Computed values

Crystal  Space group  Functional  Remark  Result
tin rhenium sulfide (SnReS4)  P3m1, trigonal  PBEsol  another spin order may be lower  magnetic moment 0.81 μB/formula unit
intermetallic FePd3Ni4  I4/mmm, tetragonal  optB88-vdW  another spin order may be lower  net moment per formula unit 6.27 μB
ZnNiGeO4  Imma, orthorhombic  r²SCAN+U  -  total magnetic moment per formula unit 0.00 μB
FeRhAl2  P4/mmm  HSE06  -  net moment per formula unit 0.36 μB
intermetallic WMnPd4  P4/mmm, tetragonal  SCAN  not the ground state  magnetic moment 4.67 μB/formula unit
intermetallic Fe2Rh3  I4/mmm, tetragonal  r2SCAN  -  total moment μ_tot 9.92 μB per formula unit
calcium iridium niobium oxide (CaIrNbO6)  P21, monoclinic  r²SCAN+rVV10  -  M_tot per f.u. 2.00 Bohr magnetons
BaAg2SiS4  I-42m  r2SCAN  -  magnetic moment 0.00 μB/formula unit